DFT results

Sc3Cu2Hg (P4/mmm, no. 123) / PET-OMat-S (machine-learned potential) / unit cell volume (Z = 1): 112.6 Å³ / volume per atom: 18.76 Å³
magnesium metavanadate (C2/m, no. 12) / PBEsol (remark: doubtful: this method may have relaxed the cell to another structure than the given one) / unit cell volume: 237.2 Å³ / number of atoms in the cell: 18